First-principles data

Task: estimate the r²SCAN result for CaZnO2 (calcium zinc oxide) (space group Pna21).
Answer: modulus of the zinc nuclear quadrupole coupling e²Qq/h 6.25 MHz and highest Zn NQR frequency 1.76 MHz

Q: What does r²SCAN give for TaNbRhAu (space group P4mm)?
A: The modulus of the niobium nuclear quadrupole coupling e²Qq/h is 11.8 MHz, the highest Nb NQR frequency is 1.97 MHz, the Vzz at the Rh nucleus is -11.6 ×10²¹ V/m² and the EFG asymmetry parameter η at the Rh site is 0.00.

Task: estimate the r²SCAN result for Pd8Ga2As (palladium gallium arsenide) (space group C2/m).
Answer: modulus of the arsenic nuclear quadrupole coupling e²Qq/h 22.1 MHz and highest As NQR frequency 12.0 MHz

Q: What does r²SCAN give for intermetallic Ti6InGa2 (space group P42/mnm)?
A: The modulus of the gallium nuclear quadrupole coupling e²Qq/h is 11.3 MHz and the highest Ga NQR frequency is 5.93 MHz.

Q: What does r²SCAN give for NbIr2Cu (space group I4/mmm)?
A: The modulus of the copper nuclear quadrupole coupling e²Qq/h is 11.5 MHz and the highest Cu NQR frequency is 5.73 MHz.

Q: What does r²SCAN+rVV10 give for K2MgNp2S6 (potassium magnesium neptunium sulfide) (space group C2/m)?
A: The modulus of the magnesium nuclear quadrupole coupling e²Qq/h is 2.38 MHz and the highest Mg NQR frequency is 0.696 MHz.

Q: What does r²SCAN+rVV10 give for intermetallic YSnBi (space group Cmcm)?
A: The modulus of the bismuth nuclear quadrupole coupling e²Qq/h is 608 MHz and the highest Bi NQR frequency is 101 MHz.

Task: estimate the r²SCAN result for Ba2CaF6 (space group Immm).
Answer: modulus of the calcium nuclear quadrupole coupling e²Qq/h 1.15 MHz and highest Ca NQR frequency 0.245 MHz

Q: What does r²SCAN+U give for Sr2ScWO6 (strontium scandium tungsten oxide) (space group P-1)?
A: The modulus of the scandium nuclear quadrupole coupling e²Qq/h is 9.23 MHz, the highest Sc NQR frequency is 1.94 MHz, the Vzz at the W nucleus is 8.81 ×10²¹ V/m² and the EFG asymmetry parameter η at the W site is 0.37.

Q: What does r²SCAN give for LaNbN2 (space group Pnma)?
A: The modulus of the niobium nuclear quadrupole coupling e²Qq/h is 36.4 MHz and the highest Nb NQR frequency is 5.95 MHz.

Task: estimate the r²SCAN result for AgMnIO6 (space group P312).
Answer: modulus of the oxygen nuclear quadrupole coupling e²Qq/h 7.43 MHz and highest O NQR frequency 2.00 MHz

Task: estimate the r²SCAN result for LaMnCuC (lanthanum manganese copper carbide) (space group P4/nmm).
Answer: modulus of the manganese nuclear quadrupole coupling e²Qq/h 32.6 MHz, highest Mn NQR frequency 9.78 MHz, Vzz at the Cu nucleus 7.62 ×10²¹ V/m², EFG asymmetry parameter η at the Cu site 0.00, modulus of the copper nuclear quadrupole coupling e²Qq/h 40.5 MHz and highest Cu NQR frequency 20.3 MHz

Task: estimate the r²SCAN+rVV10 result for Rb2SrCd2S4 (rubidium strontium cadmium sulfide) (space group C2/m).
Answer: modulus of the strontium nuclear quadrupole coupling e²Qq/h 59.0 MHz, highest Sr NQR frequency 9.81 MHz, Vzz at the Cd nucleus -7.76 ×10²¹ V/m² and EFG asymmetry parameter η at the Cd site 0.55

Q: What does r²SCAN+rVV10 give for BaZnBiAs (barium zinc bismuth arsenide) (space group I4/mmm)?
A: The modulus of the zinc nuclear quadrupole coupling e²Qq/h is 2.08 MHz, the highest Zn NQR frequency is 0.624 MHz, the Vzz at the Bi nucleus is -100 ×10²¹ V/m², the EFG asymmetry parameter η at the Bi site is 0.19, the modulus of the bismuth nuclear quadrupole coupling e²Qq/h is 1023 MHz and the highest Bi NQR frequency is 170 MHz.

Task: estimate the r²SCAN+rVV10 result for NaBaTaS4 (sodium barium tantalum sulfide) (space group P21/c).
Answer: modulus of the barium nuclear quadrupole coupling e²Qq/h 31.6 MHz, highest Ba NQR frequency 16.7 MHz, Vzz at the Ta nucleus -5.27 ×10²¹ V/m², EFG asymmetry parameter η at the Ta site 0.71, modulus of the tantalum nuclear quadrupole coupling e²Qq/h 404 MHz and highest Ta NQR frequency 81.8 MHz

Task: estimate the r²SCAN+rVV10 result for RbSnSbI6 (space group P312).
Answer: modulus of the iodine nuclear quadrupole coupling e²Qq/h 520 MHz and highest I NQR frequency 138 MHz

Task: estimate the r²SCAN result for intermetallic Sc8NiGa3 (space group P63mc).
Answer: modulus of the gallium nuclear quadrupole coupling e²Qq/h 13.8 MHz and highest Ga NQR frequency 7.43 MHz

Task: estimate the r²SCAN result for intermetallic CaMg11Al (space group C2/m).
Answer: modulus of the aluminum nuclear quadrupole coupling e²Qq/h 3.09 MHz and highest Al NQR frequency 0.917 MHz

Task: estimate the r²SCAN result for ScZrPSe (space group R3m).
Answer: modulus of the zirconium nuclear quadrupole coupling e²Qq/h 0.955 MHz, highest Zr NQR frequency 0.286 MHz, Vzz at the P nucleus 0.49 ×10²¹ V/m², EFG asymmetry parameter η at the P site 0.00, Vzz at the Se nucleus 3.37 ×10²¹ V/m² and EFG asymmetry parameter η at the Se site 0.00

Task: estimate the r²SCAN+U result for ordered Rb1.5Na0.5MnO4 (space group P-3m1).
Answer: modulus of the manganese nuclear quadrupole coupling e²Qq/h 76.7 MHz and highest Mn NQR frequency 23.0 MHz

Task: estimate the r²SCAN result for intermetallic SrMg9Ga2 (space group I41/amd).
Answer: modulus of the gallium nuclear quadrupole coupling e²Qq/h 12.8 MHz and highest Ga NQR frequency 7.16 MHz

Task: estimate the r²SCAN result for Bi2MgInO6 (bismuth magnesium indium oxide) (space group R3).
Answer: modulus of the indium nuclear quadrupole coupling e²Qq/h 61.9 MHz and highest In NQR frequency 10.3 MHz

Task: estimate the r²SCAN+rVV10 result for TlAgMgCl6 (space group P-31c).
Answer: modulus of the magnesium nuclear quadrupole coupling e²Qq/h 0.050 MHz, highest Mg NQR frequency 0.015 MHz, Vzz at the Cl nucleus -11.8 ×10²¹ V/m², EFG asymmetry parameter η at the Cl site 0.98, modulus of the chlorine nuclear quadrupole coupling e²Qq/h 23.3 MHz and highest Cl NQR frequency 13.4 MHz

Q: What does r²SCAN give for K2Ag2GeS4 (space group Fddd)?
A: The modulus of the sulfur nuclear quadrupole coupling e²Qq/h is 21.6 MHz and the highest S NQR frequency is 11.8 MHz.

Q: What does r²SCAN give for kuznetsovite (Hg3(AsO4)Cl)?
A: The modulus of the chlorine nuclear quadrupole coupling e²Qq/h is 4.38 MHz and the highest Cl NQR frequency is 2.19 MHz.

Task: estimate the r²SCAN+rVV10 result for CuGaI3Cl (space group P1).
Answer: modulus of the gallium nuclear quadrupole coupling e²Qq/h 1.56 MHz, highest Ga NQR frequency 0.860 MHz, Vzz at the Cl nucleus 15.8 ×10²¹ V/m², EFG asymmetry parameter η at the Cl site 0.56, modulus of the chlorine nuclear quadrupole coupling e²Qq/h 31.3 MHz and highest Cl NQR frequency 16.4 MHz

Q: What does r²SCAN give for Pd8Ge2As (space group Immm)?
A: The modulus of the arsenic nuclear quadrupole coupling e²Qq/h is 43.5 MHz and the highest As NQR frequency is 24.5 MHz.

Q: What does r²SCAN+rVV10 give for BiSbSeBr (space group R-3m)?
A: The modulus of the bromine nuclear quadrupole coupling e²Qq/h is 57.5 MHz and the highest Br NQR frequency is 28.8 MHz.

Task: estimate the r²SCAN+U result for Li2VF6 (lithium vanadium fluoride) (space group P42/mnm).
Answer: modulus of the vanadium nuclear quadrupole coupling e²Qq/h 12.1 MHz and highest V NQR frequency 2.59 MHz

Q: What does r²SCAN give for Ag2SnV3S6 (space group P-62m)?
A: The modulus of the vanadium nuclear quadrupole coupling e²Qq/h is 4.87 MHz and the highest V NQR frequency is 1.04 MHz.

Task: estimate the r²SCAN+rVV10 result for C6H12Cl4Hg2N4 (space group Fddd).
Answer: modulus of the chlorine nuclear quadrupole coupling e²Qq/h 36.7 MHz and highest Cl NQR frequency 18.4 MHz

Q: What does r²SCAN give for HfZrSnC (hafnium zirconium tin carbide) (space group P63mc)?
A: The modulus of the zirconium nuclear quadrupole coupling e²Qq/h is 14.6 MHz, the highest Zr NQR frequency is 4.39 MHz, the Vzz at the Sn nucleus is -29.9 ×10²¹ V/m², the EFG asymmetry parameter η at the Sn site is 0.00, the Vzz at the C nucleus is 0.15 ×10²¹ V/m² and the EFG asymmetry parameter η at the C site is 0.00.